Calculations on Zn2GaAl (space group C2/m, #12) with r²SCAN yield a formation energy from the elements of 0.07 eV per atom.
With r²SCAN, we obtain for Cs3Ca4F12 (space group Im-3m, #229) an ε1 at 633 nm of 2.0 and an ε″(633 nm) of 0.00.
With r2SCAN+U+rVV10 shifted to the HSE06 gap, we obtain for MnInCl3 (space group C2/m, #12) a refractive index at 589 nm normal to the ab plane of 2.00, a refractive index along the a axis at 589 nm of 2.02 and a refractive index nb at 589 nm of 2.14.
Calculations on Yb2RhWO6 (space group C2/m) with r2SCAN+U yield a rhodium electric field gradient (Vzz) of -8.82 ×10²¹ V/m², an electric field gradient asymmetry η at the rhodium nucleus of 0.11, a tungsten electric field gradient (Vzz) of -29.3 ×10²¹ V/m² and an electric field gradient asymmetry η at the tungsten nucleus of 0.18.
With r²SCAN, we obtain for DyCo2B2 (space group I4/mmm, #139) a reflectance at 450 nm of 41 %, a reflectance at 550 nm of 48 %, a reflectance at 633 nm of 51 % and a reflectance at 650 nm of 51 %.
Calculations on NiPt3O8 (space group R-3m, #166) with r2SCAN+rVV10 yield an elastic constant C11 of 364 GPa, an elastic constant C12 of 105 GPa, an elastic constant C13 of 32.9 GPa, an elastic constant C33 of 58.1 GPa, an elastic constant C44 of 15.5 GPa and an elastic constant C14 of 3.4 GPa.
Calculations on Sc2CrPt9 (space group P4/mmm) with PBEsol+DMFT yield a largest lasting magnetic moment of any d shell in the paramagnetic regime of 3.793 μB and an instantaneous d-shell moment (maximum over sites) of 3.982 μB.
With r²SCAN, we obtain for Y4GaSbS9 (space group Aea2, #41) an electron density-of-states effective mass of 3.8 m0, an effective conduction band density of states (300 K) of 1.8e+20 cm^-3, a CB1–CB2 separation of 0.00 eV, a hole effective mass mp* of 2.8 m0, a hole density-of-states effective mass of 5.1 m0 and a hole effective density of states (Nv) at room temperature of 2.9e+20 cm^-3.